- rhombohedral Hg₅SSeTe₃ in R3m, No. 160, under biaxial strain of -0.8% in the (0001) plane: GGA-PBEsol energy relative to the unstrained cell 0.999 meV/atom, mean in-plane stress, positive in tension -0.621 GPa
- orthorhombic PdPtGe₂ in Pmn2₁, No. 31, under biaxial strain of +1.5% in the (001) plane: PET-OMat-S (machine-learned potential) energy relative to the unstrained cell 4.196 meV/atom, mean in-plane stress, positive in tension 2.603 GPa
- trigonal AlB₂N₃ in P3m1, No. 156, +1% uniaxial deformation along [112̄0]: r²SCAN energy relative to the unstrained cell 1.031 meV/atom, uniaxial stress, positive in tension 4.844 GPa
- wurtzite GeC in P63mc, -1.5% biaxial strain in the (0001) plane: GFN1-xTB (tight binding) energy relative to the unstrained cell 7.072 meV/atom, mean in-plane stress, positive in tension -6.227 GPa
- tetragonal Al₅W₂Ti in P4/mmm, No. 123, +1% uniaxial deformation along [110]: MACE-MPA-0 (machine-learned potential) energy relative to the unstrained cell 1.149 meV/atom, uniaxial stress, positive in tension 2.437 GPa
- orthorhombic HRhS₂ in Pmn2₁, No. 31, under biaxial strain of +2% in the (010) plane: BEEF-vdW energy relative to the unstrained cell 6.025 meV/atom, mean in-plane stress, positive in tension 2.790 GPa
- tetragonal In₃AgSb₂Te₂ in P4̄m2, No. 115, under biaxial strain of +3% in the (001) plane: GAM energy relative to the unstrained cell 8.234 meV/atom, mean in-plane stress, positive in tension 1.137 GPa
- rhombohedral SnZn₃CdO₆ in R3m, No. 160, [11̄00], [0001] shear strain component = +2.25%: BEEF-vdW energy relative to the unstrained cell 0.659 meV/atom, shear stress 0.728 GPa
- monoclinic Al₃GaPAs₃ in Cm, No. 8, under biaxial strain of -1.5% in the (010) plane: r²SCAN energy relative to the unstrained cell 5.332 meV/atom, mean in-plane stress, positive in tension -2.592 GPa
- rhombohedral Zn₅S₂Se₂Te in R3m, No. 160, under biaxial strain of +1.5% in the (101̄0) plane: MACE-MPA-0 (machine-learned potential) energy relative to the unstrained cell 3.286 meV/atom, mean in-plane stress, positive in tension 1.481 GPa
- tetragonal GaRu₂Sc₃ in P4/mmm, No. 123, under biaxial strain of -1% in the (001) plane: MACE-MPA-0 (machine-learned potential) energy relative to the unstrained cell 2.439 meV/atom, mean in-plane stress, positive in tension -2.285 GPa
- A15 niobium-germanium in Pm3̄n, No. 223, +3% uniaxial deformation along [001]: OFR2 (remark: doubtful) energy relative to the unstrained cell 4.173 meV/atom
- Cs3Ag2Cl2Br3 in I4/mmm, -1% uniaxial strain along [110]: GGA-PBEsol energy relative to the unstrained cell 0.396 meV/atom, uniaxial stress, positive in tension -0.363 GPa
- trigonal AlGa₅P₄As₂ in P3m1, No. 156, +2% uniaxial deformation along [112̄0]: r²SCAN energy relative to the unstrained cell 3.255 meV/atom, uniaxial stress, positive in tension 2.407 GPa
- monoclinic silver tetrachloroaurate (AgAuCl₄) in C2/m, No. 12, +4.5% [001] uniaxial strain, lateral dimensions fixed: r2SCAN+D3(BJ) energy relative to the unstrained cell 5.218 meV/atom, uniaxial stress, positive in tension 1.509 GPa
- monoclinic GaAlIn₂As₂Sb₂ in Pm, No. 6, under biaxial strain of +3% in the (001) plane, other dimensions fixed: r²SCAN energy relative to the unstrained cell 20.08 meV/atom, mean in-plane stress, positive in tension 3.416 GPa
- B3P2Sb in P3m1, +0.5% biaxial strain in the (0001) plane: GGA-PBEsol energy relative to the unstrained cell 0.731 meV/atom, mean in-plane stress, positive in tension 1.750 GPa
- A15 tungsten, -1% uniaxial deformation along [111]: SevenNet-l3i5 (machine-learned potential) energy relative to the unstrained cell 0.966 meV/atom, uniaxial stress, positive in tension -1.877 GPa
- 15R-zinc sulfide in R3m, No. 160, under biaxial strain of +0.8% in the (0001) plane: GGA-PBEsol energy relative to the unstrained cell 1.197 meV/atom, mean in-plane stress, positive in tension 1.235 GPa
- tetragonal Pd₂Rh₂SbAs in P4mm, No. 99, -1% uniaxial deformation along [110]: MACE-MPA-0 (machine-learned potential) energy relative to the unstrained cell 0.717 meV/atom, uniaxial stress, positive in tension -1.379 GPa
- half-Heusler IrTaGe, under biaxial strain of +0.8% in the (110) plane: r²SCAN energy relative to the unstrained cell 2.468 meV/atom, mean in-plane stress, positive in tension 2.796 GPa
- orthorhombic antiperovskite Ca₃SiO in Pnma, No. 62, -2.25% [100] uniaxial strain, lateral dimensions fixed: GGA-PBEsol energy relative to the unstrained cell 4.686 meV/atom, uniaxial stress, positive in tension -3.209 GPa
- orthorhombic AlGa₄In₂P₇ in Imm2, No. 44, +1% uniaxial deformation along [100]: GFN1-xTB (tight binding) energy relative to the unstrained cell 0.648 meV/atom, uniaxial stress, positive in tension 0.900 GPa
- tetragonal Al₂Ru in I4/mmm, No. 139, -2.25% [110] uniaxial strain, lateral dimensions fixed: MACE-MPA-0 (machine-learned potential) energy relative to the unstrained cell 7.662 meV/atom, uniaxial stress, positive in tension -8.216 GPa
- rhombohedral La₂AsTe in R3̄m, No. 166, under biaxial strain of +1% in the (112̄0) plane: PET-OMat-S (machine-learned potential) energy relative to the unstrained cell 2.110 meV/atom, mean in-plane stress, positive in tension 1.044 GPa
- wurtzite cadmium oxide in P6₃mc, No. 186, under biaxial strain of +4.5% in the (101̄0) plane: r²SCAN energy relative to the unstrained cell 14.84 meV/atom, mean in-plane stress, positive in tension 3.531 GPa
- InGa2Al3Sb6 in P3m1, -1% biaxial strain in the (11-20) plane: DFT-LDA energy relative to the unstrained cell 2.072 meV/atom, mean in-plane stress, positive in tension -1.154 GPa
- alpha-antimony telluride, [112̄0], [11̄00] shear strain component = +2.4%: rev-vdW-DF2 energy relative to the unstrained cell 1.598 meV/atom, shear stress 0.655 GPa
- monoclinic gallium oxide, under biaxial strain of +1% in the (001) plane: SevenNet-l3i5 (machine-learned potential) energy relative to the unstrained cell 2.165 meV/atom, mean in-plane stress, positive in tension 3.141 GPa
- orthorhombic Nb₂TiZr₃Ge₄ in Amm2, No. 38, [001], [010] shear strain component = +6.75%: PET-OMat-S (machine-learned potential) energy relative to the unstrained cell 20.44 meV/atom, shear stress 5.827 GPa
- antiperovskite SnSr₃O in Pm3̄m, No. 221, under biaxial strain of -1.2% in the (001) plane: DFT-LDA energy relative to the unstrained cell 3.009 meV/atom, mean in-plane stress, positive in tension -1.569 GPa
- stannite SnHgCu₂S₄, -2.4% uniaxial deformation along [100]: DFT-LDA energy relative to the unstrained cell 1.601 meV/atom, uniaxial stress, positive in tension -0.980 GPa